Q: What does PET-OMAD-S (machine-learned potential) give for Ti2WSi2 [P4/mbm]?
A: The elastic constant C44 is 127.7 GPa, the Poisson's ratio (Hill average) is 0.234, the longitudinal speed of sound in a polycrystal is 6.579 km/s, the transverse speed of sound in a polycrystal is 3.876 km/s and the elastic Debye temperature is 525.8 K.